Calculated properties

orthorhombic CoMnO4 (space group #65)
functional: r2SCAN, harmonic
r2SCAN first phonon gap ω_top/ω_bottom (no gap = 1): 1.17
DFT-r2SCAN zero point energy: 83.8 meV per atom
S_vib(298 K, r2SCAN): 77.4 J/(mol K)

rhombohedral Rb3Cl2 (space group #166)
functional: r2SCAN+rVV10, harmonic
r2SCAN first phonon gap ω_top/ω_bottom (no gap = 1): 1.2
DFT-r2SCAN zero point energy: 15.2 meV per atom
S_vib(298 K, r2SCAN): 256.0 J/(mol K)
CV(298 K) from r2SCAN harmonic phonons: 123.0 J/(mol K)

hexagonal NaZnP (space group #187), element: Na
functional: r2SCAN, harmonic
r2SCAN first phonon gap ω_top/ω_bottom (no gap = 1): 1.48
DFT-r2SCAN zero point energy: 33.0 meV per atom
S_vib(298 K, r2SCAN): 102.0 J/(mol K)
CV(298 K) from r2SCAN harmonic phonons: 69.3 J/(mol K)
centroid of the Na-projected phonon DOS calculated with r2SCAN: 128 cm⁻¹
1D u_rms(Na) at 298 K (r2SCAN): 0.159 Å

tetragonal YCd2In (space group #123)
functional: r2SCAN, harmonic
r2SCAN first phonon gap ω_top/ω_bottom (no gap = 1): 1.19
DFT-r2SCAN zero point energy: 17.9 meV per atom
S_vib(298 K, r2SCAN): 185.2 J/(mol K)

orthorhombic K2AgBi (space group #63), element: Ag
functional: r2SCAN+rVV10, harmonic
r2SCAN first phonon gap ω_top/ω_bottom (no gap = 1): 1
DFT-r2SCAN zero point energy: 15.9 meV per atom
S_vib(298 K, r2SCAN): 201.2 J/(mol K)
centroid of the Ag-projected phonon DOS calculated with r2SCAN: 77 cm⁻¹
r²SCAN average force constant of silver: 53 N/m
1D u_rms(Ag) at 0 K (r2SCAN): 0.0534 Å

orthorhombic Li5O(OH)3 (space group #40)
functional: r2SCAN, harmonic
r2SCAN first phonon gap ω_top/ω_bottom (no gap = 1): 1.04
DFT-r2SCAN zero point energy: 134.2 meV per atom
S_vib(298 K, r2SCAN): 148 J/(mol K)

double perovskite LiLa2SbO6, element: Sb
functional: r2SCAN, harmonic
r2SCAN first phonon gap ω_top/ω_bottom (no gap = 1): 1.04
DFT-r2SCAN zero point energy: 59.9 meV per atom
S_vib(298 K, r2SCAN): 216 J/(mol K)
centroid of the Sb-projected phonon DOS calculated with r2SCAN: 246 cm⁻¹
r²SCAN average force constant of antimony: 626 N/m
1D u_rms(Sb) at 0 K (r2SCAN): 0.0294 Å

rhombohedral KScS2 (space group #166), element: K
functional: r2SCAN+rVV10, harmonic
r2SCAN first phonon gap ω_top/ω_bottom (no gap = 1): 1
DFT-r2SCAN zero point energy: 37.5 meV per atom
S_vib(298 K, r2SCAN): 114.4 J/(mol K)
CV(298 K) from r2SCAN harmonic phonons: 91.6 J/(mol K)
centroid of the K-projected phonon DOS calculated with r2SCAN: 137 cm⁻¹
r2SCAN+vdW rms vibrational amplitude of K per Cartesian direction at 298 K: 0.114 Å